Q: What does r²SCAN shifted to the HSE06 gap give for cubic cadmium peroxide?
A: The direct-transition absorption onset at α = 10 × 10⁴ cm⁻¹ is 4.93 eV, the α at 589 nm (direct transitions only) is 0.00 per μm and the maximum theoretical PV efficiency for a 0.5-micrometer-thick absorber (direct absorption only) is 2.5 %.

Task: estimate the r²SCAN+rVV10 shifted to the HSE06 gap result for bismuth zirconium chloride (BiZrCl<sub>2</sub>) (P-1, #2).
Answer: direct-transition absorption onset at α = 10 × 10⁴ cm⁻¹ 1.38 eV and maximum theoretical PV efficiency for a 0.5-micrometer-thick absorber (direct absorption only) 22.8 %

Task: estimate the r²SCAN+rVV10 shifted to the HSE06 gap result for Cs<sub>2</sub>KScAt<sub>6</sub> (Fm-3m, #225).
Answer: direct-transition absorption onset at α = 10 × 10⁴ cm⁻¹ 3.52 eV, α at 589 nm (direct transitions only) 0.00 per μm and maximum theoretical PV efficiency for a 0.5-micrometer-thick absorber (direct absorption only) 2.4 %

Q: What does r²SCAN shifted to the HSE06 gap give for PbZr3O4F6 (Fm-3m)?
A: The direct-transition absorption onset at α = 10 × 10⁴ cm⁻¹ is 5.76 eV, the α at 589 nm (direct transitions only) is 0.00 per μm and the maximum theoretical PV efficiency for a 0.5-micrometer-thick absorber (direct absorption only) is 0.0 %.